Calculated properties

r²SCAN with HSE06 band edges predicts that largely disordered Zr₃Pt in contact with amorphous Al₂O₃ (remark: a learned potential made the glass; doubtful) has a hole barrier of 4.872 eV.
r²SCAN gives CaLa₂Sc in R3̄m, No. 166 a quadrupole coupling size (La) of 36.2 MHz, a highest NQR line (La) of 7.76 MHz, a field gradient Vzz (Sc) of 1.21 ×10²¹ V/m², a field gradient's asymmetry (Sc) of 0.00, a quadrupole coupling size (Sc) of 6.42 MHz and a highest NQR line (Sc) of 1.38 MHz.
r²SCAN predicts that HfNbCr in Imma, No. 74 has a largest spin moment within a sphere of 2.40 μB and a best other order less best altermagnet of -21 meV per magnetic atom.
HSE06 + SOC gives electrons in wurtzite InN in P63mc a Seebeck coefficient at 300 K (doping 1e+18 per cm³) of -164 μV/K and a Seebeck coefficient at 300 K (doping 1e+19 per cm³) of -52 μV/K.